Simulation summary

HSE06 gives the Y_Hf–H_i complex in monoclinic HfO2 (No. 14) an E_b (isolated defects minus complex) for E_F = E_v + E_g/2 of 0.40 eV, an E_b (isolated defects minus complex) for n-type limit, E_F = E_c of -0.08 eV and an E_b (isolated defects minus complex) for neutral defects of 5.37 eV.
Stillinger-Weber (force field) predicts that Cd3S2Se (No. 36) has a V/N of 25.8 Å³ per atom.
r2SCAN+U gives LiMnP3O9 (P212121) (remark: without LO-TO splitting) a top zone-centre optical mode of 1289 cm^-1.
r²SCAN gives Ag2CdSiS4 (I-42m) (remark: signs depend on the cell's orientation) an ionic contribution to the Pockels coefficient r41 of 1.70 pm/V and an ionic contribution to the Pockels coefficient r63 of 1.09 pm/V.
r²SCAN gives YIr2P (I41/amd) a V/N of 17.2 Å³ per atom.
r²SCAN gives Ca2NbMoO6 (No. 12) a site-averaged Mo spin moment (incl. induced contributions) of 2.87 μ_B.
r2SCAN+D3(BJ) predicts that the (100) surface of Ga5P3Sb2 (Imm2) (8.1 Å film) has a calculated minimum direct band gap of 1.212 eV.
r2SCAN+rVV10 predicts that Zn2GaNO2 (No. 36) has a V/N of 11.6 Å³ per atom.
HSE06 gives Rb3Nd2AcS6 (No. 12) (remark: 4f levels left out) a calculated E_gap of 3.34 eV.
r2SCAN+rVV10 gives NaLiZn2Br6 (No. 15) an energy above the hull (EAH) of 22 meV atom⁻¹, a cohesive energy E_c of 2.79 eV atom⁻¹ and a volumetric mass density of 3.97 g/cm³.
r²SCAN gives Hf2Pt2GaBi (No. 122) a formation enthalpy of -0.92 eV atom⁻¹.
r²SCAN predicts that MoIr (No. 123) has a lowest ω_opt(Γ) (< 0 if imaginary) of 136.7 cm^-1.